r2SCAN+rVV10 predicts that bixbyite-type ytterbium(III) sulfide has a N(EF) with SOC of 0.44 per eV per atom.
r2SCAN+D3(BJ) predicts that La2Te2S (R-3m) has a mean atomic volume of 35.4 Å^3/atom.
non-SCC DFTB (tight binding) gives silica (P6_322) (+2.4% uniaxial strain along [0001]) a lowest zone-center optical phonon frequency (negative if imaginary) of 42.48 cm-1.
r2SCAN+rVV10 gives CuPd(110) deposited on HfO2(001) (baddeleyite structure) a separation between the metal and substrate slabs of 1.68 Å.